Calculated properties

sulvanite-type Cu3VTe4 by r²SCAN+rVV10, harmonic -> RMS displacement of Te along one axis at 298 K (r2SCAN+rVV10) 0.1044 Å